Simulation summary

[DFT (r2SCAN)] orthorhombic HfWO4 (Cmmm) (remark: the magnetic order is undecided): magnetic moment = 0.00 μB per atom
[r2SCAN+U] triclinic Mo2(PO4)3 (P1): E_VBM − E_VBM(opposite spin) = 1.47 eV, absolute difference between majority- and minority-spin CBM energies = 0.81 eV
[B3LYP+SOC] tetragonal BeGaAlSe4 (I-4): computed band gap = 2.77 eV
[r2SCAN+rVV10 shifted to the HSE06 gap] triclinic BaAs2Te2Se6 (P-1): computed onset–gap separation (E_onset − E_gap) = 0.30 eV, threshold energy for direct absorption of 10 per micrometer = 1.69 eV, coefficient of direct absorption for 589 nm light = 25 per μm, ideal solar conversion efficiency of a 0.5 micron thick PV cell without phonon-assisted absorption = 24.5 %
[r2SCAN with HSE06 band edges] monoclinic Cs2Pd(N3)4 (P21/c), C-for-N substitution (C_N), 4e (0.29, 0.63, 0.39), μ_i from equilibrium with the host's decomposition phases (remark: further charges may be stable): energy of formation for net charge 0 with the electron chemical potential at the VBM = 1.49 eV, energy of formation for net charge -1 with the electron chemical potential at the VBM = 3.19 eV
[r2SCAN + SOC] tetragonal MnSe (P4/nmm): magnetocrystalline anisotropy constant = 1.08 MJ/m³, MAE = 0.31 meV per magnetic atom
[PBEsol+DMFT] LaCuO3 (R-3c), -2.4% uniaxial strain along [0001]: largest paramagnetic-state d-shell local moment at long times = 0.110 Bohr magnetons, largest instantaneous d-electron local moment = 0.940 Bohr magnetons, ratio of the quasiparticle effective mass to the band mass = 1.318
[hybrid DFT (HSE06)] rutile GeO2 (P42/mnm), C-for-O substitution (C_O) (remark: further charges may be stable): FWHM at 300 K of the luminescence from hole capture by a centre of charge -1 = 0.65 eV